DFT results

Crystal & Symmetry & System & Theory & Result \\
\hline
Sc6CuSe2 & P-62m & - & DFT-r2SCAN & unscreened plasma frequency 2.41 eV; Fermi velocity v$_{F}$ (rms) 2.19 ×10⁵ m/s; bulk resistivity × electron mean free path 20.9 ×10⁻¹⁶ Ω m²; lowest Drude plasma frequency 1.34 eV; maximum plasma frequency 3.73 eV; resistivity scaling figure of merit ρλ for the best axis 9.33 ×10⁻¹⁶ Ω m² \\
willemite-type Zn$_{2}$GeO$_{4}$ & - & for T = 300 K & DFT-r2SCAN & frequency below which phonons contribute 50% of κ$_{L}$ in 100 nm grains 59 cm⁻¹; frequency below which phonons contribute 90% of κ$_{L}$ in 100 nm grains 137 cm⁻¹ \\
C$_{5}$H$_{12}$N$_{8}$O$_{8}$ & I$\bar{4}$, No. 82 & - & r²SCAN+rVV10 & theoretical E$_{gap}$ 4.00 eV \\
HfZrTi6N8 & Fmmm & - & DFT-HSE06 & theoretical E$_{gap}$ 0.00 eV \\
InCmS$_{3}$ & Pmc2$_{1}$, No. 26 & - & r²SCAN shifted to the HSE06 gap & n$_{∞}$ 2.67; clamped-ion dielectric permittivity ε(∞) 7.12; n at 589 nm 2.92; long-wavelength Δn 0.054; birefringence (λ = 589 nm) 0.114; photon energy at which the direct absorption coefficient reaches 1 μm⁻¹ 2.41 eV \\
Ge$_{8}$Te$_{7}$S & R3m, No. 160 & - & DFT-HSE06 & theoretical E$_{gap}$ 0.59 eV \\
USm$_{2}$Sr$_{3}$N$_{6}$ & C2/m, No. 12 & - & DFT-r2SCAN & hole eff. mass (12° from a) 2.5 m_e; hole effective mass along the b axis 4.3 m_e; hole effective mass at 12° from the c* axis 5.5 m_e \\
Sn$_{3}$IrV$_{12}$ & Pmmm, No. 47 & - & DFT-r2SCAN & average Bader volume per V atom 12.3 Å^3; average Bader volume per Ir atom 23.3 Å^3; average Bader volume per Sn atom 22.1 Å^3 \\
TlGeSbO$_{6}$ & P$\bar{3}$1c, No. 163 & - & DFT-r2SCAN & in-plane electron effective mass m*$_{ab}$ 0.19 m_e; electron m* (∥ c) 0.18 m_e \\
RhPSe & P2$_{1}$3, No. 198 & $\mathrm{H_{i}}$ center & r²SCAN+rVV10, against HSE06's band edges & depth of the donor charge transition level from the CBM 0.57 eV; acceptor level above the VBM 1.29 eV; depth ΔE of the deepest defect level from the closer of E$_{c}$ and E$_{v}$ 0.57 eV; H⁺ interstitial formation energy at the valence band edge 0.81 eV \\
TiGeSi & C2/c & - & DFT-r2SCAN & colour parameter L* 76; CIE 1976 a* coordinate 2; CIELAB yellow-blue coordinate b* 0.00; chroma C* 2 \\
InSCl & R3m, No. 160 & - & rev-vdW-DF2 & volume per atom 27.7 Å³ per atom \\
Ca3C3Cl2 & Cmcm & - & r²SCAN+SOC & spin-orbit-induced spin splitting in the valence band 0.00 meV; valence-band spin-splitting strength α$_{v}$ 0.00 eV Å; energy separation of the spin-split conduction bands 0.00 meV; linear spin-splitting coefficient of the conduction band 0.00 eV Å \\
GaCuMg$_{4}$ & I422, No. 97 & - & DFT-r2SCAN & compression modulus 57 GPa \\
Zn$_{3}$CdSe$_{3}$Te & Cm, No. 8 & uniaxially strained by +1.5% along [001] & DFT (LDA) & volume per atom 24.7 Å³ per atom \\
Mn$_{2}$Ge & I4/mmm, No. 139 & - & DFT-r2SCAN & DOS(E$_{F}$) 0.51 per eV per atom \\